Computed values

At the PET-OMAD-S (machine-learned potential) level, W$_{2}$MoSi$_{6}$ (Immm, no. 71) shows a volume of the conventional unit cell of 240.2 Å³ and a number of formula units Z of 2.
At the r²SCAN level, tungsten digermanide (Pnma, no. 62) shows a volume of the conventional unit cell (Z = 4) of 188.9 Å³.
According to r²SCAN, Sc2Ni2Sn (Immm) has a volume of the conventional unit cell of 171.1 Å³ and a number of atoms in the cell of 10.
At the r²SCAN level, sodium sulfide (P4$_{2}$/mnm, no. 136) shows a volume of the conventional unit cell of 162.8 Å³, a number of formula units Z of 2 and a volume per atom of 27.14 Å³.
At the PBEsol level, hcp cobalt (P6$_{3}$/mmc, no. 194) shows a volume of the conventional unit cell of 20.65 Å³ and a number of atoms in the cell of 2.
According to HSE06, ScAgCuGa (F$\bar{4}$3m, no. 216) has a volume of the conventional unit cell of 261.7 Å³ and a number of atoms in the cell of 16.
At the PBE level, titanium monoselenide (Pnma, no. 62) shows a volume of the conventional unit cell of 141.9 Å³ and a number of formula units Z of 4.
According to PET-OMat-S (machine-learned potential), InAlN$_{2}$ (P3m1, no. 156) has a volume of the conventional unit cell (4 atoms) of 53.00 Å³.
According to MACE-MPA-0 (machine-learned potential), LaYTaNbO8 (C2) has a volume of the conventional unit cell of 323.0 Å³, a number of atoms in the cell of 24 and a volume per atom of 13.46 Å³.
According to r²SCAN, TlAuCl$_{2}$ (Pa$\bar{3}$, no. 205) has a volume of the conventional unit cell (16 atoms) of 493.9 Å³ and a volume per atom of 30.87 Å³.
According to PBEsol, K2TaNbO6 (Imm2) has a volume of the conventional unit cell of 254.7 Å³ and a number of formula units Z of 2.
According to MACE-MPA-0 (machine-learned potential), scheelite LuNbO4 (I41/a) has a volume of the conventional unit cell of 293.2 Å³ and a number of atoms in the cell of 24.
At the EAM (force field) level, TiCu$_{2}$Al (P4/mmm, no. 123) shows a volume of the conventional unit cell of 58.30 Å³ and a number of atoms in the cell of 4.
At the HSE06 level, MgZnW$_{2}$O$_{8}$ (P2, no. 3) shows a volume of the conventional unit cell of 132.3 Å³ and a number of formula units Z of 1.
According to LDA, MgAl$_{7}$ (R$\bar{3}$m, no. 166) has a volume of the conventional unit cell (hexagonal axes, 24 atoms) of 397.9 Å³.
According to PBE, rutile SnO2 (P42/mnm) has a volume of the conventional unit cell (Z = 2) of 75.22 Å³.
According to r²SCAN+rVV10, alpha-cadmium sulfate has a volume of the conventional unit cell of 143.8 Å³ and a number of atoms in the cell of 12.
According to r²SCAN+rVV10, MgC2S2O6F6 (R-3) has a volume of the conventional unit cell (hexagonal axes, Z = 3) of 643.6 Å³.
According to AM05, LaPdPtGe$_{2}$ (I$\bar{4}$m2, no. 119) has a volume of the conventional unit cell (Z = 2) of 189.7 Å³.
According to r²SCAN, TiNb$_{2}$TaC$_{4}$ (Pmmm, no. 47) has a volume of the conventional unit cell of 87.68 Å³ and a number of atoms in the cell of 8.
At the r²SCAN level, Ca$_{3}$Pd$_{4}$In$_{4}$ (I$\bar{4}$3m, no. 217) shows a volume of the conventional unit cell of 532.6 Å³, a number of formula units Z of 2 and a volume per atom of 24.21 Å³.
At the HSE06 level, Ba$_{2}$Ag$_{2}$S$_{2}$Se (C2/m, no. 12) shows a volume of the conventional unit cell (Z = 2) of 406.6 Å³.
According to SevenNet-0 (machine-learned potential), CuAgBiO$_{4}$ (P$\bar{1}$, no. 2) has a volume of the conventional unit cell of 178.7 Å³ and a number of formula units Z of 2.
At the r²SCAN level, Cd$_{3}$ZnTe$_{2}$Se$_{2}$ (C2, no. 5) shows a volume of the conventional unit cell of 479.6 Å³ and a number of formula units Z of 2.